Task: estimate the r²SCAN+rVV10 result for Pm-3m YZn(110) on F-43m NbRuSb(110).
Answer: d_min (film–substrate) 2.58 Å and interfacial dipole shift -0.289 eV

Task: estimate the r²SCAN+rVV10 result for Fm-3m VN(100) on Fm-3m GeTe(100).
Answer: d_min (film–substrate) 2.87 Å and interfacial dipole shift -0.33 eV

Task: estimate the r²SCAN+rVV10 result for cubic titanium nitride (100)/cubic ScPtSb (100).
Answer: d_min (film–substrate) 2.05 Å and interfacial dipole shift -1.21 eV

Task: estimate the r²SCAN+rVV10 result for orthorhombic Pd2B (110)/tetragonal AlGaAs2 (100) [zincblende (110)].
Answer: d_min (film–substrate) 2.46 Å and interfacial dipole shift -0.18 eV

Task: estimate the r²SCAN+rVV10 result for body-centered tetragonal indium (101)/cubic cesium lead chloride (100).
Answer: d_min (film–substrate) 2.86 Å and interfacial dipole shift 0.0331 eV

Q: What does r²SCAN+rVV10 give for Fm-3m TiC(100) on P-62m TaN(11-20)?
A: The d_min (film–substrate) is 1.48 Å.

Task: estimate the r²SCAN+rVV10 result for Fm-3m Cu(111) on F-43m BN(111)B, fit 3.
Answer: d_min (film–substrate) 1.84 Å

Task: estimate the r²SCAN+rVV10 result for B2 HoMg (110)/tetragonal palladium sulfide (101).
Answer: d_min (film–substrate) 2.42 Å

Task: estimate the r²SCAN+rVV10 result for I4/mcm CoSn2(110) on Pnma Ca2Si(001).
Answer: d_min (film–substrate) 2.23 Å and interfacial dipole shift 1.99 eV

Task: estimate the r²SCAN+rVV10 result for cubic FeCo (110)/cubic boron phosphide (110).
Answer: d_min (film–substrate) 2.02 Å and interfacial dipole shift -0.166 eV

Q: What does r²SCAN+rVV10 give for Im-3m Li(110) on Fm-3m CaF2(111)?
A: The d_min (film–substrate) is 1.91 Å and the interfacial dipole shift is 1.64 eV.

Q: What does r²SCAN+rVV10 give for defect chalcopyrite zinc aluminum selenide (100)/cubic gallium arsenide (100)?
A: The d_min (film–substrate) is 2.42 Å.